[HSE06] Rb3NbSe3Te in R3m: unit-cell volume (hexagonal axes) = 925.0 Å³, number of formula units Z = 3
[r2SCAN] Zr2CrGe2C in R-3m: unit-cell volume (hexagonal axes, Z = 3) = 295.0 Å³
[HSE06] monoclinic Ti₃O₃N₂ in C2/m, no. 12: volume of the unit cell = 350.7 Å³, number of atoms in the cell = 32
[r2SCAN+rVV10] tetragonal SrGaBi₂ in P4/mmm, no. 123: unit-cell volume (Z = 1) = 116.4 Å³
[r2SCAN] hexagonal TiN in P6₃/mmc, no. 194: cell volume V (Z = 2) = 38.10 Å³
[PBE+U] Na2CrMnO4 in C2/c: volume of the unit cell = 345.9 Å³, number of formula units Z = 4, volume per atom = 10.81 Å³
[SevenNet-l3i5 (machine-learned potential)] monoclinic Sc₂Ni₆Si in C2/m, no. 12: cell volume = 236.4 Å³, number of formula units Z = 2
[r2SCAN] orthorhombic ZrPdPt₂ in Cmcm, no. 63: cell volume V = 519.7 Å³, number of formula units Z = 8